Compound, Symmetry, Method, Result
Ba2TiVO6, I4/mmm, r2SCAN+U, mean Bader charge (Ba) 1.58 e; mean Bader charge (Ti) 2.34 e; mean Bader charge (V) 2.20 e; mean Bader charge (O) -1.28 e
Ca2Pd4InSn3, P-4m2, r²SCAN, mean Bader charge (Ca) 1.46 e; mean Bader charge (Pd) -0.92 e; mean Bader charge (In) 0.31 e; mean Bader charge (Sn) 0.15 e
ScZr4, Imma, r²SCAN, mean Bader charge (Sc) 1.26 e; mean Bader charge (Zr) -0.32 e
NaTlCdF6, P4_2nm, r²SCAN, mean Bader charge (Na) 0.91 e; mean Bader charge (Tl) 1.95 e; mean Bader charge (Cd) 1.53 e; mean Bader charge (F) -0.73 e
BaAuGe, P-6m2, r²SCAN, mean Bader charge (Ba) 1.33 e; mean Bader charge (Au) -0.93 e; mean Bader charge (Ge) -0.39 e
Ca2In5Sn, Pbam, r²SCAN, mean Bader charge (Ca) 1.30 e; mean Bader charge (In) -0.38 e; mean Bader charge (Sn) -0.73 e
Cs3PaSe4, Cmmm, r2SCAN+rVV10, mean Bader charge (Cs) 0.78 e; mean Bader charge (Pa) 2.18 e; mean Bader charge (Se) -1.13 e
AgTi2S4, Fd-3m, r²SCAN, mean Bader charge (Ag) 0.50 e; mean Bader charge (Ti) 1.82 e; mean Bader charge (S) -1.03 e
Ag2ZnPdF6, P21/c, r²SCAN, mean Bader charge (Ag) 0.79 e; mean Bader charge (Zn) 1.52 e; mean Bader charge (Pd) 1.12 e; mean Bader charge (F) -0.70 e
Sr3Pd3Zn, Cmcm, r²SCAN, mean Bader charge (Sr) 1.28 e; mean Bader charge (Pd) -1.24 e; mean Bader charge (Zn) -0.13 e
ordered SrZr0.5Ti0.5O3, P4mm, r²SCAN, mean Bader charge (Sr) 1.63 e; mean Bader charge (Zr) 2.63 e; mean Bader charge (Ti) 2.32 e; mean Bader charge (O) -1.37 e
Fe3Al4, I4/mmm, r²SCAN, mean Bader charge (Fe) -1.52 e; mean Bader charge (Al) 1.14 e
TiSn, Pnma, r²SCAN, mean Bader charge (Ti) 1.15 e; mean Bader charge (Sn) -1.15 e
FrPbBi, Imm2, r2SCAN+rVV10, mean Bader charge (Fr) 0.68 e; mean Bader charge (Pb) -0.20 e; mean Bader charge (Bi) -0.49 e
La2PtAg, P2_1/m, r²SCAN, mean Bader charge (La) 1.42 e; mean Bader charge (Pt) -1.79 e; mean Bader charge (Ag) -1.05 e
Ca2Pt7CuP3, I-4m2, r²SCAN, mean Bader charge (Ca) 1.44 e; mean Bader charge (Pt) -0.45 e; mean Bader charge (Cu) 0.47 e; mean Bader charge (P) -0.06 e